{"formula": "SnNS", "sg": "P2₁/c", "case": "electrons in the conduction band", "xc": "HSE06+SOC", "Seebeck coefficient α for a doping density of 1e+18/cm³ at 600 K [μV K⁻¹]": -596, "Seebeck coefficient α for a doping density of 1e+19/cm³ at 600 K [μV K⁻¹]": -398, "Seebeck coefficient α for a doping density of 1e+20/cm³ at 600 K [μV K⁻¹]": -210}